Q: What does r²SCAN give for Sn4PdRh3Ca2 (P-4m2)?
A: The Re(ε) at 633 nm is -7.4 and the Im(ε) at 633 nm is 10.

Q: What does r2SCAN+rVV10 give for Bi2MgCa (I4/mmm)?
A: The Re(ε) at 633 nm is 11 and the Im(ε) at 633 nm is 5.1.